First-principles data

Within HSE06 hybrid DFT, interstitial Bi in Bi6WO12 (R-3) is found to have a (3+/+) charge transition level above the VBM of 2.02 eV, a (3+/+) charge transition level below the CBM of 1.31 eV, a (+/-) charge transition level above the VBM of 2.36 eV and a (+/-) charge transition level below the CBM of 0.97 eV.
A fluorine-for-selenium substitution (FSe) in Zn2SeS (P3m1) was studied in r²SCAN with HSE06 band edges, where its (+/-) charge transition level above the VBM equals 2.08 eV and its (+/-) charge transition level below the CBM equals 0.58 eV.
Within r²SCAN with HSE06 band edges, a chlorine-for-oxygen substitution (ClO) in bismuth tantalum oxide Bi7Ta3O18 (P1) (site 1a at 0.12 0.51 0.43) is found to have a (+/0) charge transition level above the VBM of 3.02 eV and a (+/0) charge transition level below the CBM of 0.65 eV.
Within DD-RSH-CAM, P vacancy in La2AgP2O (C2/m) (site 4i at 0.45 0 0.55) is found to have a (+/0) charge transition level above the VBM of 0.51 eV and a (+/0) charge transition level below the CBM of 0.00 eV.
Within r²SCAN with HSE06 band edges, interstitial bromine (Br_i) in K3B6O10Br (R3m) is found to have a (+/0) charge transition level above the VBM of 2.02 eV, a (+/0) charge transition level below the CBM of 4.63 eV, a (0/-) charge transition level above the VBM of 2.96 eV and a (0/-) charge transition level below the CBM of 3.69 eV.
Within HSE06 hybrid DFT, P on Si's site in Y2SiO5 (P21/c) is found to have a (+/-) charge transition level above the VBM of 5.11 eV and a (+/-) charge transition level below the CBM of 1.41 eV.
Within r²SCAN with HSE06 band edges, a germanium-on-copper antisite (GeCu) in wurtzite-stannite copper cadmium germanium sulfide (remark: further charges may be stable) is found to have a (2+/+) charge transition level above the VBM of 0.07 eV, a (2+/+) charge transition level below the CBM of 1.60 eV, a (+/0) charge transition level above the VBM of 1.65 eV and a (+/0) charge transition level below the CBM of 0.02 eV.
Within HSE06 hybrid DFT, interstitial Br in Cs2RbGe2Br7 (C2/m) (remark: further charges may be stable) is found to have a (0/-) charge transition level above the VBM of 0.00 eV and a (0/-) charge transition level below the CBM of 1.77 eV.
A dysprosium-for-cadmium substitution (DyCd) in Cd3SeS2 (Fdd2) (site 16b at 0.0 0.25 0) was studied in r²SCAN+rVV10 with HSE06 band edges (remark: 4f levels left out), where its (+/0) charge transition level above the VBM equals 1.87 eV and its (+/0) charge transition level below the CBM equals 0.02 eV.
Within r²SCAN with HSE06 band edges, an interstitial hydrogen atom (H_i) in mercury cadmium oxide HgCd2O3 (R-3m) is found to have a (+/0) charge transition level above the VBM of 1.30 eV and a (+/0) charge transition level below the CBM of 0.02 eV.
A tungsten-on-sulfur antisite (WS) in tungsten(IV) sulfide (WS2) (P-6m2) (site 2h at 1/3 2/3 0.08) was studied in r²SCAN+rVV10 with HSE06 band edges, where its (+/0) charge transition level above the VBM equals 0.80 eV and its (+/0) charge transition level below the CBM equals 0.88 eV.
Within HSE06 hybrid DFT, a copper-on-barium antisite (CuBa) in CuBaSeF (P4/nmm) (remark: further charges may be stable) is found to have a (0/-) charge transition level above the VBM of 0.10 eV, a (0/-) charge transition level below the CBM of 2.45 eV, a (-/3-) charge transition level above the VBM of 1.95 eV and a (-/3-) charge transition level below the CBM of 0.60 eV.